Calculated properties

According to r²SCAN+rVV10 with HSE06 band edges, HfO2 (111) [P21/c]/LaCuO2 (01-12) [R-3m] has an Ev(HfO2) - Ev(LaCuO2) of -1.19 eV and an Ec(HfO2) - Ec(LaCuO2) of 0.66 eV. According to r²SCAN+rVV10 with HSE06 band edges, K3AuO (110) [Pm-3m]/Al2O3 (01-12) [R-3c] has an Ev(K3AuO) - Ev(Al2O3) of 1.07 eV and an Ec(K3AuO) - Ec(Al2O3) of -5.71 eV. According to r²SCAN+rVV10 with HSE06 band edges, AlGaN2 (010) [Pmc21] [wurtzite (10-10)]/SiO2 (001) [I-42d] has an Ev(AlGaN2) - Ev(SiO2) of 2.37 eV and an Ec(AlGaN2) - Ec(SiO2) of -1.07 eV. At the r²SCAN+rVV10 with HSE06 band edges level, BaF2 (110) [Fm-3m]/AgAlSe2 (103) [I-42d], lattice match 3 shows an Ev(BaF2) - Ev(AgAlSe2) of -2.69 eV and an Ec(BaF2) - Ec(AgAlSe2) of 3.83 eV.